Crystal, Symmetry, Case, Theory, Remark, Result
hexagonal ScGaAlN₃, "P6₃mc, #186", -, PBEsol, -, volume 12 Å³/atom
cubic HfNiRhAl, "F4̄3m, #216", -, r2SCAN, -, aluminum 3p occupation number per atom 2.4; DOS-weighted average of E − EF over occupied Al 3p states -3.53 eV
Nb2Rh2GaSb, I-42d, -, r2SCAN, -, density-of-states mass of conduction electrons 0.42 mₑ; electron effective density of states (Nc) at 300 K 6.8e+18 cm⁻³; energy offset of the second conduction band from the first 0.00 eV; valence-band hole effective mass 0.50 mₑ; hole DOS effective mass 0.89 mₑ; effective density of states at the valence band edge at 300 K 2.1e+19 cm⁻³
orthorhombic Y₂AuSn₃, "Fmmm, #69", -, r2SCAN, -, width of the photon-energy range with hyperbolic dispersion 0.00 eV; average interband ε₂ between 800 and 2500 nm 33
triclinic Ga₄Sn₃O₁₂, "P1̄, #2", -, r2SCAN+rVV10, -, net spin moment 0.0 μB/atom
tetragonal AgZn₂AlS₄, "I4̄, #82", (110)-oriented surface, r2SCAN, -, surface energy σ 0.8 J/m2
Zr₂PdNi₂, -, "thin (100)-oriented layer, about 10 Å thick (on the ordered crystal's own axes), with Au for the outermost Ni", HSE06, -, electronic DOS in a window of about ±0.2 eV centered on the Fermi energy 0.538 states/eV per atom
C8H20BNaO4, P21212, -, r2SCAN+rVV10, -, G-modulus 3.7 GPa; E 9.8 GPa; Poisson's ratio ν 0.34; ρ_calc 1.14 g/cc; bulk modulus 9.2 GPa; A^U 3.8
Ca2Ge7O16, P-4b2, -, HSE06, -, ΔEf -2.0 eV per atom
Cu2HgGeTeS3, Cm, -, r2SCAN + spin-orbit coupling, "The undoped crystal's own electrons and holes change the coefficient by 10 μV/K or more up to 10¹⁸ per cm³ at 300 K, up to 10¹⁹ at 600 K and up to 10²⁰ at 900 K, and the second set's often at heavier doping and lower temperature too. Those values, of which some even have their sign reversed, hang on the gap, and on giving electrons and holes the same relaxation time. r2SCAN usually makes a gap too narrow. HSE06 gives these bands a gap of 0.80 eV", undoped Seebeck coefficient at 300 K in the density-of-states scattering model -294 uV/K; undoped Seebeck coefficient at 600 K in the density-of-states scattering model -130 uV/K; undoped Seebeck coefficient at 900 K in the density-of-states scattering model -92 uV/K
monoclinic CsAgSiO₃, "C2/m, #12", -, HSE06, -, calculated minimum direct energy gap 3.64 eV; calculated Eg (with SOC) 3.63 eV
triclinic CsPt(SO₄)₂, "P1̄, #2", -, r2SCAN, -, ⟨V_Bader⟩(Cs) 34.7 Å³; ⟨V_Bader⟩(Pt) 21.1 Å³; ⟨V_Bader⟩(S) 3.7 Å³; ⟨V_Bader⟩(O) 16.0 Å³
Na4TiO4, P-1, -, HSE06, -, calculated minimum direct energy gap 5.01 eV; calculated Eg (with SOC) 4.95 eV
monoclinic SrAg₂SnSe₂S₂, "C2, #5", "(201̄)-oriented surface, terminated by half a layer of Sr, with S beneath, from the bulk band edges", r2SCAN+rVV10, -, surface EA 3.1 eV
rhombohedral Sr₂Ag₁₂Ga₅, "R3̄m, #166", -, r2SCAN, -, real part of the dielectric constant at a wavelength of 633 nm -18; ε2 at 633 nm 13
rhombohedral Y₃O₃Te, "R3̄, #148", -, r2SCAN, -, tellurium 5p occupation number per atom 4.7; band center ε_5p − E_VBM of occupied Te states -3.51 eV
orthorhombic In₆GaSn₅, "Immm, #71", -, r2SCAN, -, bare Drude plasma energy 6.02 eV; lowest principal unscreened plasma frequency 5.51 eV; lowest bulk plasmon energy 12.12 eV; plasmonic FOM (−Re ε/Im ε) at 633 nm 1.7; solar absorptance of an opaque sample 14 %; visible transmittance T_vis at a film thickness of 10 nm 12 %
ZrB₁₂(100)/AlN(112̄0) stack, -, -, r2SCAN+rVV10, -, minimum interfacial distance 1.51 angstrom; interface dipole potential step ΔV 0.875 eV
cubic GaMo₄Te₄Se₄, "F4̄3m, #216", -, r2SCAN, -, net spin moment 0.1 μB/atom
MnPt6Ga, P4/mmm, -, r2SCAN, -, electric field gradient Vzz at Mn -0.10 ×10²¹ V/m²; asymmetry parameter of the electric field gradient at Mn 0.00; Mn NQCC (absolute value) 0.836 MHz; highest NQR transition frequency for Mn 0.251 MHz; electric field gradient Vzz at Ga -0.26 ×10²¹ V/m²; asymmetry parameter of the electric field gradient at Ga 0.00
orthorhombic La₂MnSnSe₅, "Cmc2₁, #36", -, r2SCAN+rVV10, -, distance to the convex hull 39 meV atom⁻¹; E_coh per atom 4.79 eV per atom; ρ_calc 6.02 g/cc; ΔEf with SOC -1.580 eV per atom
orthorhombic Ca₂BN₂F, "Pnma, #62", "(100)-oriented surface, Ca-terminated, with F beneath, from the bulk band edges", r2SCAN, -, surface EA -0.3 eV
tetragonal LiZn₂GaSe₄, "I4̄2m, #121", "Sn_Ga, 1 in 4", PBE0, doubtful, net spin magnetization integrated over the cell 0.500 Bohr magnetons; largest on-site spin moment 0.092 Bohr magnetons
cubic MgPtNiAl, "F4̄3m, #216", "(110)-oriented surface, 8.5 Å film", r2SCAN, -, avg. NN distance rNN 2.541 angstrom; film thickness t from the outermost nuclear positions 6.997 angstrom; closest atom–atom distance 2.463 angstrom